crystal; symmetry; method; absorptive part of the interband relative permittivity at 0.5 eV; absorptive part of the interband relative permittivity at 0.75 eV; absorptive part of the interband relative permittivity at 1 eV; absorptive part of the interband relative permittivity at 1.25 eV; absorptive part of the interband relative permittivity at 1.5 eV; absorptive part of the interband relative permittivity at 2 eV
Au2ZnSn; P21/m, #11; r2SCAN; 93; 70; 69; 48; 27; 15
Sc2PtSb; Amm2, #38; r2SCAN; 18; 14; 16; 19; 15; 22